Calculated properties

AuGeSi (Amm2)
functional: r²SCAN
DOS at E_F with SOC: 0.16 per eV per atom

InF₃ (indium fluoride) (R-3c)
functional: r²SCAN
percent expansion of the a axis for 1% volume expansion: 0.58
Δc/c_0 in percent at a ΔV/V_0 of 1%: -0.16

Ta₂Ni₂₃CuIn₄Te₄ (Amm2)
functional: r²SCAN
G-modulus: 64 GPa
Young's modulus: 168 GPa

CrSn₂Se₄ (Pbam)
functional: r²SCAN
occupied Se 4p band center relative to the Fermi level: -2.84 eV

ZnCoFe₄O₈ (R3m)
functional: r2SCAN+U
CBM effective mass: 3.00 m₀

Sr₄CaYCu₄Ga₂O₁₄ (C2)
functional: r²SCAN
number of electrons in occupied 4p states per Ga atom: 0.8
occupied Ga 4p band center relative to the Fermi level: -3.31 eV
number of electrons in occupied 2p states per O atom: 5.1
occupied O 2p band center relative to the Fermi level: -2.67 eV

Pm-3m ThTe(111) on Fm-3m Li2O(111)
functional: r2SCAN+rVV10
remark: this method failed a lab check: work of separation
ideal work of separation (W_sep): 1.02 J/m2

Rb2KMoF6 (Fm-3m)
functional: r2SCAN+U
conduction-band density-of-states effective mass: 0.33 m₀
conduction band effective density of states N_c at 300 K: 4.8e+18 cm⁻³
E(next same-spin CB) − E(lowest CB): 1.47 eV
ΔE from CBM to opposite-spin CBM: 0.17 eV
m_h*: 22 m₀
valence-band density-of-states effective mass: 25 m₀